{"formula": "Rb₂U₃O₁₄Se₂", "sg": "P1̄, #2", "xc": "r²SCAN", "principal component of the electric field gradient at the rubidium site [×10²¹ V/m²]": 1.59, "Rb-site field-gradient asymmetry parameter": 0.59, "modulus of the rubidium nuclear quadrupole coupling e²Qq/h [MHz]": 5.13, "highest nuclear quadrupole resonance frequency of rubidium [MHz]": 2.71, "principal component of the electric field gradient at the selenium site [×10²¹ V/m²]": -35.3, "Se-site field-gradient asymmetry parameter": 0.11}
{"formula": "Mn5SiP2", "sg": "Immm", "xc": "r²SCAN", "principal component of the electric field gradient at the silicon site [×10²¹ V/m²]": -0.73, "Si-site field-gradient asymmetry parameter": 0.15, "principal component of the electric field gradient at the phosphorus site [×10²¹ V/m²]": -2.22, "P-site field-gradient asymmetry parameter": 0.61}
{"formula": "Ga₃Ag₃Mg₂", "sg": "Pmmm, #47", "xc": "r²SCAN", "principal component of the electric field gradient at the magnesium site [×10²¹ V/m²]": -0.20, "Mg-site field-gradient asymmetry parameter": 0.46, "modulus of the magnesium nuclear quadrupole coupling e²Qq/h [MHz]": 0.943, "highest nuclear quadrupole resonance frequency of magnesium [MHz]": 0.273}
{"formula": "CeSi2", "sg": "I41/amd", "xc": "r²SCAN", "principal component of the electric field gradient at the silicon site [×10²¹ V/m²]": -2.92, "Si-site field-gradient asymmetry parameter": 0.34}
{"formula": "InIr₂NiB", "sg": "P4/mmm, #123", "xc": "r²SCAN", "principal component of the electric field gradient at the nickel site [×10²¹ V/m²]": 3.77, "Ni-site field-gradient asymmetry parameter": 0.00, "modulus of the nickel nuclear quadrupole coupling e²Qq/h [MHz]": 14.8, "highest nuclear quadrupole resonance frequency of nickel [MHz]": 7.39, "principal component of the electric field gradient at the indium site [×10²¹ V/m²]": -5.18, "In-site field-gradient asymmetry parameter": 0.00}
{"formula": "Ga₂GeCl₈", "sg": "C2/m, #12", "xc": "r2SCAN+rVV10", "principal component of the electric field gradient at the gallium site [×10²¹ V/m²]": -5.02, "Ga-site field-gradient asymmetry parameter": 0.28, "modulus of the gallium nuclear quadrupole coupling e²Qq/h [MHz]": 20.7, "highest nuclear quadrupole resonance frequency of gallium [MHz]": 10.5, "principal component of the electric field gradient at the germanium site [×10²¹ V/m²]": -2.09, "Ge-site field-gradient asymmetry parameter": 0.03}
{"formula": "Y2VMoSi2C", "sg": "Cm", "xc": "r²SCAN", "principal component of the electric field gradient at the vanadium site [×10²¹ V/m²]": -5.52, "V-site field-gradient asymmetry parameter": 0.29, "modulus of the vanadium nuclear quadrupole coupling e²Qq/h [MHz]": 6.94, "highest nuclear quadrupole resonance frequency of vanadium [MHz]": 1.47, "principal component of the electric field gradient at the molybdenum site [×10²¹ V/m²]": -10.1, "Mo-site field-gradient asymmetry parameter": 0.45}
{"formula": "GaRh₂Nb₂Sb", "sg": "I4̄2d, #122", "xc": "r²SCAN", "principal component of the electric field gradient at the gallium site [×10²¹ V/m²]": -0.98, "Ga-site field-gradient asymmetry parameter": 0.00, "modulus of the gallium nuclear quadrupole coupling e²Qq/h [MHz]": 4.06, "highest nuclear quadrupole resonance frequency of gallium [MHz]": 2.03, "principal component of the electric field gradient at the antimony site [×10²¹ V/m²]": 1.72, "Sb-site field-gradient asymmetry parameter": 0.00}
{"formula": "Sr4Ta2O9", "sg": "P-3c1", "xc": "r²SCAN", "principal component of the electric field gradient at the tantalum site [×10²¹ V/m²]": 8.89, "Ta-site field-gradient asymmetry parameter": 0.00, "modulus of the tantalum nuclear quadrupole coupling e²Qq/h [MHz]": 681, "highest nuclear quadrupole resonance frequency of tantalum [MHz]": 146}
{"formula": "MgSe", "sg": "P42/mnm", "xc": "r2SCAN+rVV10", "principal component of the electric field gradient at the magnesium site [×10²¹ V/m²]": 0.54, "Mg-site field-gradient asymmetry parameter": 0.26, "modulus of the magnesium nuclear quadrupole coupling e²Qq/h [MHz]": 2.60, "highest nuclear quadrupole resonance frequency of magnesium [MHz]": 0.769, "principal component of the electric field gradient at the selenium site [×10²¹ V/m²]": -2.38, "Se-site field-gradient asymmetry parameter": 0.12}
{"formula": "AgTl₄Na₃I₈", "sg": "R3̄m, #166", "xc": "r2SCAN+rVV10", "principal component of the electric field gradient at the sodium site [×10²¹ V/m²]": 0.106, "Na-site field-gradient asymmetry parameter": 0.41, "modulus of the sodium nuclear quadrupole coupling e²Qq/h [MHz]": 0.265, "highest nuclear quadrupole resonance frequency of sodium [MHz]": 0.136, "principal component of the electric field gradient at the silver site [×10²¹ V/m²]": 0.34, "Ag-site field-gradient asymmetry parameter": 0.00}
{"formula": "Cs₂SbBr₆Cl", "sg": "Fm3̄m, #225", "xc": "r2SCAN+rVV10", "principal component of the electric field gradient at the chlorine site [×10²¹ V/m²]": 0.00}
{"formula": "AuPdBa₂P₂", "sg": "P6̄m2, #187", "xc": "r2SCAN+rVV10", "principal component of the electric field gradient at the barium site [×10²¹ V/m²]": -7.90, "Ba-site field-gradient asymmetry parameter": 0.00, "modulus of the barium nuclear quadrupole coupling e²Qq/h [MHz]": 45.1, "highest nuclear quadrupole resonance frequency of barium [MHz]": 22.5}
{"formula": "Mo₅TiSi₂", "sg": "P4̄m2, #115", "xc": "r²SCAN", "principal component of the electric field gradient at the titanium site [×10²¹ V/m²]": 0.59, "Ti-site field-gradient asymmetry parameter": 0.00, "modulus of the titanium nuclear quadrupole coupling e²Qq/h [MHz]": 3.51, "highest nuclear quadrupole resonance frequency of titanium [MHz]": 0.753, "principal component of the electric field gradient at the silicon site [×10²¹ V/m²]": -0.46, "Si-site field-gradient asymmetry parameter": 0.84}
{"formula": "NiTa₂Te₅", "sg": "Cmcm, #63", "xc": "r2SCAN+rVV10", "principal component of the electric field gradient at the nickel site [×10²¹ V/m²]": -3.04, "Ni-site field-gradient asymmetry parameter": 0.41, "modulus of the nickel nuclear quadrupole coupling e²Qq/h [MHz]": 11.9, "highest nuclear quadrupole resonance frequency of nickel [MHz]": 6.12, "principal component of the electric field gradient at the tantalum site [×10²¹ V/m²]": -10.2, "Ta-site field-gradient asymmetry parameter": 0.12}
{"formula": "Zn₈Pt₄Mg", "sg": "I4/mmm, #139", "xc": "r²SCAN", "principal component of the electric field gradient at the magnesium site [×10²¹ V/m²]": 0.64, "Mg-site field-gradient asymmetry parameter": 0.00, "modulus of the magnesium nuclear quadrupole coupling e²Qq/h [MHz]": 3.06, "highest nuclear quadrupole resonance frequency of magnesium [MHz]": 0.917}